orthorhombic Cu4Hg2SnGeO8 in Amm2, No. 38; MACE-MPA-0 (machine-learned potential); unit-cell volume (32 atoms) 440.1 Å³
Mo2Pd10CuAg3 in Amm2; r2SCAN; unit-cell volume 484.3 Å³; number of atoms in the cell 32; volume per atom 15.13 Å³
tetragonal CuNbAl2 in P4/mmm, No. 123; OFR2; unit-cell volume (Z = 1) 58.33 Å³
tetragonal Al3TiRh4 in P4/mmm, No. 123; PET-OMat-S (machine-learned potential); unit-cell volume 111.4 Å³; number of formula units Z 1; volume per atom 13.93 Å³
Ga3P2Sb in Imm2; LDA; unit-cell volume 263.4 Å³; number of atoms in the cell 12; volume per atom 21.95 Å³
Sr2AlNbO6 in Fm-3m; r2SCAN; unit-cell volume 472.4 Å³; number of formula units Z 4
tetragonal CdZnSe2 in P-4m2, No. 115; PET-OMAD-S (machine-learned potential); unit-cell volume (4 atoms) 100.5 Å³; volume per atom 25.13 Å³
tetragonal Ni2CuZn5 in I4/mmm, No. 139; PBEsol; unit-cell volume (16 atoms) 194.4 Å³; volume per atom 12.15 Å³
cubic Mg2Sc6CO in Fm-3m, No. 225; HSE06; unit-cell volume 751.8 Å³; number of atoms in the cell 40
monoclinic TiPtSe3Te in Cm, No. 8; r²SCAN+D3(BJ); unit-cell volume (Z = 2) 275.3 Å³
cubic LiCu3 in Pm-3m, No. 221; PET-OMat-S (machine-learned potential); unit-cell volume (4 atoms) 47.50 Å³; volume per atom 11.88 Å³
LaHF2 in R3m; rVV10; unit-cell volume (hexagonal axes) 158.6 Å³; number of formula units Z 3
ZnB4Sb3 in P1; r²SCAN+rVV10; unit-cell volume 1264 Å³; number of formula units Z 9
cubic Sc2Rh6P in Fm-3m, No. 225; r2SCAN; unit-cell volume 547.2 Å³; number of formula units Z 4; volume per atom 15.20 Å³
Zr3InN in Pm-3m; vdW-DF-cx; unit-cell volume (5 atoms) 90.48 Å³
orthorhombic CsRbAuAs in Ama2, No. 40; PBEsol; unit-cell volume 537.4 Å³; number of formula units Z 4
tetragonal Hf2ZrTiSe8 in P-42m, No. 111; SevenNet-l3i5 (machine-learned potential); unit-cell volume 284.6 Å³; number of formula units Z 1
orthorhombic NaLiIn2Se4 in C2221, No. 20; r2SCAN; unit-cell volume 949.8 Å³; number of formula units Z 4
tetragonal FeCoIn in I4mm, No. 107; WC; unit-cell volume 83.35 Å³; number of formula units Z 2
monoclinic SrZnGa in C2/m, No. 12; r2SCAN; unit-cell volume 282.4 Å³; number of atoms in the cell 12
cubic Ca7Ce8Re8MnH48 in F-43m, No. 216; r2SCAN; unit-cell volume 3145 Å³; number of formula units Z 4; volume per atom 10.92 Å³
cubic InN in F-43m, No. 216; HSE06; unit-cell volume 123.6 Å³; number of atoms in the cell 8
tetragonal Cs2AgCuCl6 in I4/mmm, No. 139; HSEsol; unit-cell volume (Z = 2) 535.8 Å³; volume per atom 26.79 Å³
Na8Ba3SrMg4(PO4)8 in P-1; r2SCAN; unit-cell volume 669.8 Å³; number of atoms in the cell 56